DFT results

tetragonal MoSi2 (001) deposited on cubic Cs2ZrCl6 (100) / r²SCAN+rVV10 (remark: this method failed a lab check: work of separation) / work of separation: 0.18 J/m2
cubic Na (110) deposited on cubic SrF2 (111) / r²SCAN+rVV10 (remark: this method failed a lab check: work of separation) / work of separation: 0.268 J/m2